[r2SCAN with HSE06 band edges] Sr2Zr3O8 (C2/m), interstitial H, in the growth that favours it most: formation energy (charge +1, Fermi level at VBM) = -2.47 eV, formation energy (charge -1, Fermi level at VBM) = 5.88 eV
[r2SCAN+rVV10 with HSE06 band edges] orthorhombic CdSe2Zn (Pmn21), point defect F_Se, 2a site (0, 0.1, 0.61), most favorable growth conditions for the defect: formation energy (charge +1, Fermi level at VBM) = -0.21 eV, formation energy (charge 0, Fermi level at VBM) = 1.40 eV, formation energy (charge -1, Fermi level at VBM) = 2.63 eV
[r2SCAN with HSE06 band edges] tetragonal C2Ca (I4/mmm), point defect H_i, in the growth regime where the defect forms most readily: formation energy (charge +1, Fermi level at VBM) = -1.15 eV, formation energy (charge 0, Fermi level at VBM) = 1.39 eV, formation energy (charge -1, Fermi level at VBM) = 4.62 eV
[r2SCAN with HSE06 band edges] hexagonal KMgO9P3 (P-6c2), point defect C_O, position 12l, fractional coordinates 0.07, 0.41, 0.12, optimal growth conditions for incorporating the defect: formation energy (charge -2, Fermi level at VBM) = 12.32 eV
[r2SCAN+rVV10 with HSE06 band edges] orthorhombic Ba5Sb4 (Cmce), point defect Sn_Sb, 8f site at (0, 0.11, 0.61), most favorable growth conditions for the defect (remark: further charges may be stable): formation energy (charge 0, Fermi level at VBM) = 0.38 eV, formation energy (charge -1, Fermi level at VBM) = 0.48 eV
[r2SCAN+rVV10 with HSE06 band edges] Cd4Se3S (Pmn21), interstitial H, in the growth that favours it most (remark: further charges may be stable): formation energy (charge +1, Fermi level at VBM) = 0.44 eV, formation energy (charge -1, Fermi level at VBM) = 3.75 eV
[r2SCAN with HSE06 band edges] orthorhombic Al4BaS7 (Pmn21), point defect S_Al, 4b (0.25 0.18 0.42), allowed μi giving the lowest defect E_form (remark: further charges may be stable): formation energy (charge -3, Fermi level at VBM) = 8.46 eV
[r2SCAN with HSE06 band edges] orthorhombic O3W (Pbcn), point defect H_i, in the growth regime where the defect forms most readily: formation energy (charge +1, Fermi level at VBM) = -2.48 eV, formation energy (charge 0, Fermi level at VBM) = 0.40 eV
[r2SCAN+rVV10 with HSE06 band edges] trigonal Mg2Na14Te9 (P-3), point defect Li_Mg, in the growth regime where the defect forms most readily (remark: further charges may be stable): formation energy (charge +1, Fermi level at VBM) = 0.89 eV, formation energy (charge 0, Fermi level at VBM) = 0.83 eV, formation energy (charge -1, Fermi level at VBM) = 1.92 eV
[r2SCAN+rVV10 with HSE06 band edges] Mg2Sn2As3P (C2), Nd on Mg's site, in the growth that favours it most: formation energy (charge +1, Fermi level at VBM) = 1.06 eV, formation energy (charge 0, Fermi level at VBM) = 2.53 eV, formation energy (charge -1, Fermi level at VBM) = 4.32 eV
[r2SCAN with HSE06 band edges] tetragonal Al2Se4Zn (I-4), point defect V_Al, 2b (0 0 0.5), allowed μi giving the lowest defect E_form: formation energy (charge +1, Fermi level at VBM) = 1.82 eV, formation energy (charge -2, Fermi level at VBM) = 5.40 eV, formation energy (charge -3, Fermi level at VBM) = 7.71 eV
[r2SCAN with HSE06 band edges] orthorhombic Mg3S2Se (Immm), vanadium replacing Mg, 4i site, fractional coordinates 0, 0, 0.33, growth regime where this defect forms most readily: formation energy (charge +3, Fermi level at VBM) = -0.69 eV, formation energy (charge +2, Fermi level at VBM) = -0.95 eV, formation energy (charge +1, Fermi level at VBM) = -0.81 eV, formation energy (charge 0, Fermi level at VBM) = 0.31 eV, formation energy (charge -1, Fermi level at VBM) = 4.25 eV
[r2SCAN+rVV10 with HSE06 band edges] monoclinic Mg3SeTe2 (Cc), point defect F_Te, 4a site (0.39, 0.08, 0.14), most favorable growth conditions for the defect: formation energy (charge +1, Fermi level at VBM) = -0.28 eV, formation energy (charge 0, Fermi level at VBM) = 2.11 eV, formation energy (charge -1, Fermi level at VBM) = 4.57 eV, formation energy (charge -2, Fermi level at VBM) = 8.37 eV
[r2SCAN with HSE06 band edges] tetragonal BaFPZn (P4/nmm), point defect La_Ba, in the growth regime where the defect forms most readily (remark: further charges may be stable): formation energy (charge +1, Fermi level at VBM) = -1.07 eV, formation energy (charge 0, Fermi level at VBM) = 0.14 eV
[r2SCAN+rVV10 with HSE06 band edges] monoclinic GaPSiSr2 (P21/m), point defect Mg_Ga, in the growth regime where the defect forms most readily: formation energy (charge +1, Fermi level at VBM) = 1.94 eV, formation energy (charge 0, Fermi level at VBM) = 1.16 eV, formation energy (charge -1, Fermi level at VBM) = 1.17 eV
[r2SCAN with HSE06 band edges] cubic HgRh2Se4 (Fd-3m), point defect Rh_Hg, in the growth regime where the defect forms most readily: formation energy (charge +2, Fermi level at VBM) = 0.29 eV, formation energy (charge +1, Fermi level at VBM) = 0.49 eV, formation energy (charge 0, Fermi level at VBM) = 0.96 eV, formation energy (charge -1, Fermi level at VBM) = 1.71 eV, formation energy (charge -2, Fermi level at VBM) = 3.08 eV
[r2SCAN+rVV10 with HSE06 band edges] tetragonal AgAsIn2S2 (I-4m2), point defect In_Ag, in the growth regime where the defect forms most readily (remark: further charges may be stable): formation energy (charge +2, Fermi level at VBM) = -1.02 eV, formation energy (charge +1, Fermi level at VBM) = -0.26 eV, formation energy (charge 0, Fermi level at VBM) = 0.53 eV
[r2SCAN+rVV10 with HSE06 band edges] monoclinic AgCdInS3 (Cm), point defect In_Cd, in the growth regime where the defect forms most readily: formation energy (charge +1, Fermi level at VBM) = -0.40 eV, formation energy (charge 0, Fermi level at VBM) = 0.83 eV
[r2SCAN+rVV10 with HSE06 band edges] BiScS3 (P21/m), F on S's site, site 2e at 0.52 0.25 0.36, in the growth that favours it most: formation energy (charge +1, Fermi level at VBM) = -0.23 eV, formation energy (charge 0, Fermi level at VBM) = 1.57 eV
[r2SCAN with HSE06 band edges] MgCdO2 (Cm), In on Cd's site, site 2a at 0.51 0 0.51, in the growth that favours it most: formation energy (charge +1, Fermi level at VBM) = -2.28 eV, formation energy (charge 0, Fermi level at VBM) = 0.07 eV
[r2SCAN with HSE06 band edges] AuAsO4 (C2/c), Mo on As's site, in equilibrium with the phases into which the crystal would decompose: formation energy (charge +1, Fermi level at VBM) = -0.71 eV, formation energy (charge 0, Fermi level at VBM) = 1.38 eV, formation energy (charge -1, Fermi level at VBM) = 4.45 eV
[r2SCAN with HSE06 band edges] CaV2O6 (C2/m), Cl on O's site, site 4i at 0.09 0 0.73, in the growth that favours it most: formation energy (charge +1, Fermi level at VBM) = -1.73 eV, formation energy (charge 0, Fermi level at VBM) = 0.86 eV
[r2SCAN with HSE06 band edges] cubic perovskite O3SiSr, point defect Co_Sr, in the growth regime where the defect forms most readily (remark: further charges may be stable): formation energy (charge 0, Fermi level at VBM) = 1.91 eV, formation energy (charge -1, Fermi level at VBM) = 5.97 eV
[r2SCAN with HSE06 band edges] Sm2O2(CN2) (P-3m1), O vacancy, in the growth that favours it most (remark: further charges may be stable): formation energy (charge -4, Fermi level at VBM) = 22.36 eV
[r2SCAN+rVV10 with HSE06 band edges] SiSe2 (I-42d), interstitial Se, in the growth that favours it most (remark: further charges may be stable): formation energy (charge +3, Fermi level at VBM) = 0.95 eV, formation energy (charge +2, Fermi level at VBM) = 0.58 eV, formation energy (charge +1, Fermi level at VBM) = 0.86 eV, formation energy (charge 0, Fermi level at VBM) = 1.25 eV, formation energy (charge -1, Fermi level at VBM) = 4.23 eV, formation energy (charge -2, Fermi level at VBM) = 7.18 eV
[r2SCAN with HSE06 band edges] GaPSeS3 (P1), F on S's site, site 1a at 0.59 0.66 0.74, in the growth that favours it most: formation energy (charge +1, Fermi level at VBM) = -0.21 eV, formation energy (charge 0, Fermi level at VBM) = 1.24 eV, formation energy (charge -1, Fermi level at VBM) = 2.87 eV
[r2SCAN+rVV10 with HSE06 band edges] cubic Cd3Se4Zn (P-43m), point defect Dy_Cd, in the growth regime where the defect forms most readily: formation energy (charge +1, Fermi level at VBM) = -0.30 eV, formation energy (charge 0, Fermi level at VBM) = 1.38 eV
[r2SCAN with HSE06 band edges] bixbyite In2O3, point defect Ga_In, 8a site (0, 0, 0), most favorable growth conditions for the defect (remark: further charges may be stable): formation energy (charge 0, Fermi level at VBM) = 0.38 eV
[r2SCAN with HSE06 band edges] M-type LuO4Ta, point defect F_O, 8f site at (0.16, 0.29, 0.66), most favorable growth conditions for the defect: formation energy (charge +1, Fermi level at VBM) = -3.44 eV, formation energy (charge 0, Fermi level at VBM) = 0.94 eV, formation energy (charge -1, Fermi level at VBM) = 6.22 eV
[r2SCAN with HSE06 band edges] orthorhombic Hf2N2S (Immm), point defect C_N, in the growth regime where the defect forms most readily: formation energy (charge +3, Fermi level at VBM) = 0.28 eV, formation energy (charge +2, Fermi level at VBM) = 1.12 eV, formation energy (charge +1, Fermi level at VBM) = 2.19 eV, formation energy (charge -1, Fermi level at VBM) = 3.02 eV
[r2SCAN with HSE06 band edges] tetragonal Be2GeP4Sn (I-4), point defect V_Sn, in the growth regime where the defect forms most readily: formation energy (charge +2, Fermi level at VBM) = 1.81 eV, formation energy (charge +1, Fermi level at VBM) = 1.80 eV, formation energy (charge 0, Fermi level at VBM) = 2.29 eV, formation energy (charge -2, Fermi level at VBM) = 6.13 eV, formation energy (charge -3, Fermi level at VBM) = 7.73 eV
[r2SCAN with HSE06 band edges] orthorhombic Al4BaO7 (Pmn21), point defect C_O, 4b (0.22 0.86 0.33), allowed μi giving the lowest defect E_form: formation energy (charge +4, Fermi level at VBM) = -5.89 eV, formation energy (charge +3, Fermi level at VBM) = -3.90 eV, formation energy (charge +1, Fermi level at VBM) = 1.33 eV, formation energy (charge -1, Fermi level at VBM) = 7.03 eV, formation energy (charge -2, Fermi level at VBM) = 11.45 eV